Simulation summary

Compound & Symmetry & Theory & Field gradient Vzz (Zn) [×10²¹ V/m²] & Field gradient's asymmetry (Zn) & Quadrupole coupling size (Zn) [MHz] & Highest NQR line (Zn) [MHz] & Field gradient Vzz (Te) [×10²¹ V/m²] & Field gradient's asymmetry (Te) \\
\hline
wurtzite ZnTe & P63mc & r2SCAN+rVV10 & 0.015 & 0.00 & 0.043 & 0.013 & 1.50 & 0.00 \\